First-principles data

Compound & Symmetry & Theory & Cell volume per atom [Å³/atom] \\
\hline
Cs₂NaP₇ & P2₁/c & r2SCAN+rVV10 & 28.9 \\
Ca₂C & Fm3̄m & PET-MAD-S 1.6 (machine-learned potential) & 20.3 \\
In5PBi2Sb2 & R3m & r²SCAN & 34.5 \\
ordered PbMg₀.₅Zn₀.₅S₂ & Pm & HSE & 27.8 \\